Simulation summary

| formula | method | remark | result |
|---|---|---|---|
| amorphous Ge37S50Se13 | r2SCAN | a learned potential made the glass | dielectric constant κ (static) 8.482 |
| amorphous Ge19S75Se6 | r2SCAN | a learned potential made the glass | dielectric constant κ (static) 5.365 |
| In<sub>0.42</sub>Sn<sub>0.4</sub>Ge<sub>0.18</sub>O<sub>x</sub> glass | r2SCAN | a learned potential made the glass | dielectric constant κ (static) 15.9 |
| Si-Al-B-O-N glass (cation ratio Si:Al:B = 64:29:7, N/(N+O) = 0.59) | r2SCAN | a learned potential made the glass | dielectric constant κ (static) 7.603 |
| Zn<sub>0.38</sub>Sn<sub>0.29</sub>Zr<sub>0.28</sub>Ga<sub>0.05</sub>O<sub>x</sub> glass | r2SCAN | a learned potential made the glass | dielectric constant κ (static) 16.415 |
| Al-Si-O-N glass (cation ratio Al:Si = 78:22, N/(N+O) = 0.07) | r2SCAN | a learned potential made the glass | dielectric constant κ (static) 7.858 |
| amorphous In18Te70Se12 | r2SCAN+rVV10 | a learned potential made the glass | static dielectric constant κ 34.5 |
| Al-Hf-O-N glass (cation ratio Al:Hf = 52:48, N/(N+O) = 0.11) | r2SCAN | a learned potential made the glass | dielectric constant κ (static) 13.958 |
| Ge–Si–Te glass (13 at.% Ge, 27 at.% Si and 60 at.% Te) | r2SCAN | a learned potential made the glass | dielectric constant κ (static) 12.390 |